First-principles data

wulfenite (PbMoO4) (I41/a) was studied in DFT (r2SCAN), where its strongest infrared line equals 766 cm-1, its strongest infrared line's intensity equals 3605 km/mol, its total infrared intensity equals 6055 km/mol and its highest polar longitudinal frequency equals 893 cm-1. Nb2O2(Se2O5)(SeO3)2 (Pc) was studied in DFT (r2SCAN), where its strongest infrared line equals 611 cm-1, its strongest infrared line's intensity equals 4158 km/mol, its total infrared intensity equals 26205 km/mol and its highest polar longitudinal frequency equals 975 cm-1. Within r2SCAN and HSE06, Y-211 (BaY2CuO5) is found to have a strongest infrared line of 304 cm-1, a strongest infrared line's intensity of 1134 km/mol, a total infrared intensity of 6850 km/mol and a highest polar longitudinal frequency of 614 cm-1. Within r2SCAN+rVV10 and r2SCAN, BiTeSe (C2/m) is found to have a strongest infrared line of 57 cm-1, a strongest infrared line's intensity of 431 km/mol, a total infrared intensity of 837 km/mol and a highest polar longitudinal frequency of 179 cm-1. Within r2SCAN+U and HSE06, Fe9O10 (P-1) is found to have a strongest infrared line of 289 cm-1, a strongest infrared line's intensity of 2366 km/mol, a total infrared intensity of 13692 km/mol and a highest polar longitudinal frequency of 596 cm-1. hexagonal MoTe2 (#187) was studied in r2SCAN+rVV10 and r2SCAN, where its strongest infrared line equals 238 cm-1, its strongest infrared line's intensity equals 189 km/mol, its total infrared intensity equals 289 km/mol and its highest polar longitudinal frequency equals 293 cm-1. InSb3S6 (P21/m) was studied in r2SCAN+rVV10 and r2SCAN, where its strongest infrared line equals 209 cm-1, its strongest infrared line's intensity equals 1021 km/mol, its total infrared intensity equals 5023 km/mol and its highest polar longitudinal frequency equals 340 cm-1. Lu3TaO7 (P-1) was studied in DFT (r2SCAN), where its strongest infrared line equals 267 cm-1, its strongest infrared line's intensity equals 1101 km/mol, its total infrared intensity equals 11429 km/mol and its highest polar longitudinal frequency equals 770 cm-1. TbH2Br (R-3m) was studied in r2SCAN+rVV10 and r2SCAN, where its strongest infrared line equals 671 cm-1, its strongest infrared line's intensity equals 4661 km/mol, its total infrared intensity equals 7621 km/mol and its highest polar longitudinal frequency equals 1341 cm-1. Within r2SCAN+U and HSE06, rhombohedral Mn2FeCr3O8 (#166) is found to have a strongest infrared line of 451 cm-1, a strongest infrared line's intensity of 3369 km/mol, a total infrared intensity of 9601 km/mol and a highest polar longitudinal frequency of 685 cm-1. Within r2SCAN+rVV10 and r2SCAN, monoclinic Ba5CaTe6 (#12) is found to have a strongest infrared line of 110 cm-1, a strongest infrared line's intensity of 296 km/mol, a total infrared intensity of 1977 km/mol and a highest polar longitudinal frequency of 162 cm-1. Within r2SCAN+rVV10 and r2SCAN, Ba2YGaS5 (P-1) is found to have a strongest infrared line of 209 cm-1, a strongest infrared line's intensity of 641 km/mol, a total infrared intensity of 3338 km/mol and a highest polar longitudinal frequency of 392 cm-1. Within DFT (r2SCAN), perovskite BiInO3 (#33) is found to have a strongest infrared line of 208 cm-1, a strongest infrared line's intensity of 716 km/mol, a total infrared intensity of 4708 km/mol and a highest polar longitudinal frequency of 595 cm-1. CsSr2Nb3O10 (P4/mmm) was studied in DFT (r2SCAN), where its strongest infrared line equals 175 cm-1, its strongest infrared line's intensity equals 6689 km/mol, its total infrared intensity equals 24104 km/mol and its highest polar longitudinal frequency equals 940 cm-1. rhombohedral RhF3 (#167) was studied in DFT (r2SCAN), where its strongest infrared line equals 553 cm-1, its strongest infrared line's intensity equals 643 km/mol, its total infrared intensity equals 1050 km/mol and its highest polar longitudinal frequency equals 610 cm-1. Within r2SCAN+U and HSE06, In2CrSbO8 (Cmmm) is found to have a strongest infrared line of 322 cm-1, a strongest infrared line's intensity of 4799 km/mol, a total infrared intensity of 16010 km/mol and a highest polar longitudinal frequency of 835 cm-1. tetragonal Ga2GeTe (#122) was studied in r2SCAN+rVV10 and r2SCAN, where its strongest infrared line equals 163 cm-1, its strongest infrared line's intensity equals 124 km/mol, its total infrared intensity equals 524 km/mol and its highest polar longitudinal frequency equals 299 cm-1. Within r2SCAN+rVV10 and r2SCAN, demicheleite-(Cl) (BiSCl) is found to have a strongest infrared line of 71 cm-1, a strongest infrared line's intensity of 493 km/mol, a total infrared intensity of 1107 km/mol and a highest polar longitudinal frequency of 310 cm-1. Within DFT (r2SCAN), MgBeO2 (Pna21) is found to have a strongest infrared line of 719 cm-1, a strongest infrared line's intensity of 446 km/mol, a total infrared intensity of 2797 km/mol and a highest polar longitudinal frequency of 957 cm-1. Within r2SCAN+rVV10 and r2SCAN, orthorhombic BiO(NO3) (#39) is found to have a strongest infrared line of 1576 cm-1, a strongest infrared line's intensity of 1174 km/mol, a total infrared intensity of 4811 km/mol and a highest polar longitudinal frequency of 1641 cm-1. Within DFT (r2SCAN), HfZrO4 (#109) is found to have a strongest infrared line of 448 cm-1, a strongest infrared line's intensity of 2108 km/mol, a total infrared intensity of 6935 km/mol and a highest polar longitudinal frequency of 735 cm-1. Within r2SCAN+rVV10 and r2SCAN, tetragonal BaCaTe4 (#125) is found to have a strongest infrared line of 145 cm-1, a strongest infrared line's intensity of 534 km/mol, a total infrared intensity of 868 km/mol and a highest polar longitudinal frequency of 205 cm-1. monoclinic MnSnS4 (#10) was studied in r2SCAN+rVV10 and PBEsol+U, where its strongest infrared line equals 248 cm-1, its strongest infrared line's intensity equals 1238 km/mol, its total infrared intensity equals 2679 km/mol and its highest polar longitudinal frequency equals 361 cm-1. Al2VO5 (Cmcm) was studied in r2SCAN+U and HSE06, where its strongest infrared line equals 553 cm-1, its strongest infrared line's intensity equals 2420 km/mol, its total infrared intensity equals 8950 km/mol and its highest polar longitudinal frequency equals 944 cm-1.